MgV$_4$GaC$_2$ [P$\bar{6}$m2]
functional: DFT (r2SCAN)
colour CIELAB (L*): 76
colour CIELAB (a*): -2
colour CIELAB (b*): 2
colour CIELAB (C*): 3

tetragonal Co2 Ge2 Pr1 [I4/mmm]
functional: DFT (r2SCAN)
colour CIELAB (L*): 72
colour CIELAB (a*): -2
colour CIELAB (b*): 4

SrAu3 [Pnma]
functional: DFT (r2SCAN)
colour CIELAB (L*): 77
colour CIELAB (a*): 4
colour CIELAB (b*): 7
colour CIELAB (C*): 8

ScRh$_2$Zn [P4/mmm]
functional: DFT (r2SCAN)
colour CIELAB (L*): 76
colour CIELAB (a*): 0.00
colour CIELAB (b*): 8
colour CIELAB (C*): 8

Sc$_8$C$_2$N$_3$ [C2/m]
functional: DFT (r2SCAN)
colour CIELAB (L*): 68
colour CIELAB (a*): -1
colour CIELAB (b*): 10
colour CIELAB (C*): 10

Au$_4$In$_3$Sb$_3$ [P3m1]
functional: DFT (r2SCAN)
colour CIELAB (L*): 87
colour CIELAB (a*): 1
colour CIELAB (b*): 1
colour CIELAB (C*): 2

Nb$_2$VRu$_5$ [Pbam]
functional: DFT (r2SCAN)
colour CIELAB (L*): 82
colour CIELAB (a*): -1
colour CIELAB (b*): -2
colour CIELAB (C*): 2

Ti$_2$Pt$_2$Cu$_2$InAl [P$\bar{4}$m2]
functional: DFT (r2SCAN)
colour CIELAB (L*): 74
colour CIELAB (a*): 2
colour CIELAB (b*): 7
colour CIELAB (C*): 7

Ag$_3$Au$_4$Ge [I4/mmm]
functional: DFT (r2SCAN)
colour CIELAB (L*): 87
colour CIELAB (a*): -2
colour CIELAB (b*): 5
colour CIELAB (C*): 5

YAuZn [Pnma]
functional: DFT (r2SCAN)
colour CIELAB (L*): 79
colour CIELAB (a*): 5
colour CIELAB (b*): 10
colour CIELAB (C*): 11

Cr$_5$Ga [Cmmm]
functional: DFT (r2SCAN)
colour CIELAB (L*): 75
colour CIELAB (a*): 2
colour CIELAB (b*): -1
colour CIELAB (C*): 2

Sr$_4$Pt$_2$Zn$_3$ [C2/m]
functional: DFT (r2SCAN)
colour CIELAB (L*): 80
colour CIELAB (a*): -2
colour CIELAB (b*): 10
colour CIELAB (C*): 10

CaCu2Si2 [P4/nmm]
functional: DFT (r2SCAN)
colour CIELAB (L*): 77
colour CIELAB (a*): 0.00
colour CIELAB (b*): 13
colour CIELAB (C*): 13

Hf$_3$Pt$_{12}$Zn [P4/mmm]
functional: DFT (r2SCAN)
colour CIELAB (L*): 81
colour CIELAB (a*): 3
colour CIELAB (b*): 0.00
colour CIELAB (C*): 3

Lu5Pt3 [P63/mcm]
functional: DFT (r2SCAN)
colour CIELAB (L*): 79
colour CIELAB (a*): 1
colour CIELAB (b*): 5
colour CIELAB (C*): 5

KIrIn$_3$ [Pm$\bar{3}$m]
functional: DFT (r2SCAN)
colour CIELAB (L*): 73
colour CIELAB (a*): -1
colour CIELAB (b*): -2
colour CIELAB (C*): 2

Sc$_5$Ni$_2$RhIn$_2$ [P4/mbm]
functional: DFT (r2SCAN)
colour CIELAB (L*): 76
colour CIELAB (a*): 1
colour CIELAB (b*): 0.00
colour CIELAB (C*): 1

CaNi$_2$Sb [R$\bar{3}$m]
functional: DFT (r2SCAN)
colour CIELAB (L*): 70
colour CIELAB (a*): 4
colour CIELAB (b*): -3
colour CIELAB (C*): 5

YScCu [Pnma]
functional: DFT (r2SCAN)
colour CIELAB (L*): 76
colour CIELAB (a*): 3
colour CIELAB (b*): 3
colour CIELAB (C*): 4

Cr2Pt6B [Fm-3m]
functional: DFT (r2SCAN)
colour CIELAB (L*): 84
colour CIELAB (a*): -4
colour CIELAB (b*): 4
colour CIELAB (C*): 5

AuInZrTe$_3$ [Cmcm]
functional: r²SCAN+rVV10
colour CIELAB (L*): 75
colour CIELAB (a*): 1
colour CIELAB (b*): 0.00
colour CIELAB (C*): 1

Sc$_6$P$_2$S$_3$ [C2/m]
functional: DFT (r2SCAN)
colour CIELAB (L*): 67
colour CIELAB (a*): 11
colour CIELAB (b*): 15
colour CIELAB (C*): 19

Ba$_3$AgAu$_2$ [Cmmm]
functional: DFT (r2SCAN)
colour CIELAB (L*): 64
colour CIELAB (a*): 1
colour CIELAB (b*): -10
colour CIELAB (C*): 10

IrGa$_3$ [Cmcm]
functional: DFT (r2SCAN)
colour CIELAB (L*): 76
colour CIELAB (a*): 3
colour CIELAB (b*): 2
colour CIELAB (C*): 3